AuNi$_{3}$Sr$_{2}$Sb$_{4}$ (space group P$\bar{4}$m2, No. 115) by r²SCAN → unscreened plasma energy of free electrons 3.95 eV, least unscreened plasma energy over polarisations 3.39 eV, lowest plasmon 13.82 eV, plasmonic quality −ε1/ε2 at 633 nm 0.09, sunlight absorbed by an opaque piece 45 %, daylight through a 10 nm film 44 %
Au$_{2}$MgSrSi$_{2}$ (space group P$\bar{3}$m1, No. 164) by r²SCAN → unscreened plasma energy of free electrons 4.66 eV, least unscreened plasma energy over polarisations 4.03 eV, lowest plasmon 13.88 eV, sunlight absorbed by an opaque piece 47 %, daylight through a 10 nm film 37 %, width of hyperbolic range 0.00 eV
IrRhTi$_{2}$ (space group Fm$\bar{3}$m, No. 225) by r²SCAN → unscreened plasma energy of free electrons 4.34 eV, least unscreened plasma energy over polarisations 4.26 eV, lowest plasmon 11.29 eV, sunlight absorbed by an opaque piece 44 %, daylight through a 10 nm film 28 %, mean interband ε2 from 800 to 2500 nm 28
Ca4Zr3TaN8 (space group R-3m) by r²SCAN → unscreened plasma energy of free electrons 3.43 eV, least unscreened plasma energy over polarisations 3.37 eV, lowest plasmon 1.25 eV, width of clear window above plasmon 1.17 eV, sunlight absorbed by an opaque piece 67 %, daylight through a 10 nm film 82 %